DFT results

amorphous Ta2O5, interstitial Au by HSE06 (remark: this method failed its lab check; a learned potential made the glass) -> SD of the (+3/+2) level above E$_{V}$ over sites 0.19 eV, SD of the (+2/+1) level above E$_{V}$ over sites 0.37 eV, SD of the (+1/0) level above E$_{V}$ over sites 0.32 eV, SD of the (0/-1) level above E$_{V}$ over sites 0.32 eV, SD of the (+3/+1) level above E$_{V}$ over sites 0.23 eV, SD of the (+1/-1) level above E$_{V}$ over sites 0.11 eV
Si$_{36.36}$N$_{18.18}$O$_{45.45}$ glass (at.%), Mo at the Si position by HSE06 (remark: this method failed its lab check in oxides; a learned potential made the glass; HSE06 spreads holes too much in silica; often metastable) -> SD of the (+2/+1) level above E$_{V}$ over sites 0.26 eV
amorphous TiO2, C on O's site by HSE06 (remark: this method failed its lab check; a learned potential made the glass) -> SD of the (+1/0) level above E$_{V}$ over sites 0.24 eV, SD of the (0/-2) level above E$_{V}$ over sites 0.11 eV
Si$_{40}$N$_{40}$O$_{20}$ glass (at.%), Au at the Si position by HSE06 (remark: this method failed its lab check in oxides; a learned potential made the glass; the carrier often lies away from the defect) -> SD of the (0/-1) level above E$_{V}$ over sites 0.46 eV
Al$_{40}$O$_{60}$ glass (at.%), Zr at the Al position by HSE06 (remark: this method failed its lab check; a learned potential made the glass) -> SD of the (+1/0) level above E$_{V}$ over sites 0.33 eV, SD of the (0/-1) level above E$_{V}$ over sites 0.39 eV, SD of the (+1/-1) level above E$_{V}$ over sites 0.21 eV
amorphous ZrO2, interstitial Ca by HSE06 (remark: this method failed its lab check; a learned potential made the glass; the carrier often lies away from the defect) -> SD of the (+2/+1) level above E$_{V}$ over sites 0.15 eV, SD of the (+1/0) level above E$_{V}$ over sites 0.10 eV
amorphous SnO2, Si on Sn's site by HSE06 (remark: this method failed its lab check; a learned potential made the glass) -> SD of the (+1/0) level above E$_{V}$ over sites 0.33 eV
Al$_{42.86}$N$_{14.29}$O$_{42.86}$ glass (at.%), H interstitial by HSE06 (remark: this method failed its lab check in oxides; a learned potential made the glass; the carrier often lies away from the defect) -> SD of the (0/-1) level above E$_{V}$ over sites 0.74 eV
Hf$_{33.33}$O$_{66.67}$ glass (at.%), Pt at the Hf position by HSE06 (remark: this method failed its lab check; a learned potential made the glass) -> SD of the (-2/-4) level above E$_{V}$ over sites 0.41 eV
Ga$_{40}$O$_{60}$ glass (at.%), Te at the Ga position by HSE06 (remark: this method failed its lab check; a learned potential made the glass; often metastable) -> SD of the (+1/0) level above E$_{V}$ over sites 0.20 eV
amorphous InGaZnO4, Sb on In's site by HSE06 (remark: this method failed its lab check; a learned potential made the glass; often metastable) -> SD of the (+2/+1) level above E$_{V}$ over sites 0.38 eV
Sr$_{20}$Ti$_{20}$O$_{60}$ glass (at.%), electrons trapped by the film itself by HSE06 (remark: this method failed its lab check; a learned potential made the glass; often metastable) -> SD of the (-1/-2) level above E$_{V}$ over sites 0.16 eV